| Crystal | Space group | Method | Result |
|---|---|---|---|
| Ti4AlC2Sn | P-6m2 | PBE | unit cell volume (8 atoms) 117.0 Å³ |
| Ti5Ru4Al | P4/mmm | PBEsol | unit cell volume 144.3 Å³; number of atoms in the cell 10; volume per atom 14.43 Å³ |
| C14H8Br2 | C2/c | r²SCAN+rVV10 | unit cell volume 1052 Å³; number of atoms in the cell 96 |
| MgS | R3m | r2SCAN | unit cell volume (hexagonal axes) 406.4 Å³; number of formula units Z 9 |
| Al3GaIn2P6 | P31m | r²SCAN-L | unit cell volume (Z = 1) 263.9 Å³; volume per atom 21.99 Å³ |
| Al2Ga4N4PSb | Cm | PBEsol | unit cell volume 347.5 Å³; number of formula units Z 2 |
| Hf9N10H2 | P-1 | r2SCAN | unit cell volume 231.4 Å³; number of formula units Z 1 |
| CrBr3 | R-3 | MS2 | unit cell volume (hexagonal axes) 695.5 Å³; number of atoms in the cell 24 |
| 2H-LiNbS2 | P63/mmc | r²SCAN+rVV10 | unit cell volume (8 atoms) 125.8 Å³ |
| sphalerite (SZn) | - | r²SCAN+rVV10 | unit cell volume 154.8 Å³; number of formula units Z 4; volume per atom 19.35 Å³ |
| MgSe2Zn | R3m | PBE | unit cell volume (hexagonal axes, 12 atoms) 302.6 Å³ |
| Sm2S3 | Pnma | PET-OMat-S (machine-learned potential) | unit cell volume 460.5 Å³; number of formula units Z 4; volume per atom 23.02 Å³ |
| hexagonal BaO3Ti | - | r2SCAN | unit cell volume (Z = 6) 396.3 Å³; volume per atom 13.21 Å³ |
| HfNiTi | Pnma | HSE12s | unit cell volume 198.1 Å³; number of formula units Z 4; volume per atom 16.51 Å³ |
| CaMg3Ga4 | P4/mmm | r2SCAN | unit cell volume 159.0 Å³; number of formula units Z 1; volume per atom 19.87 Å³ |
| In2RbTl2 | I4/mmm | r²SCAN+rVV10 | unit cell volume (10 atoms) 323.2 Å³ |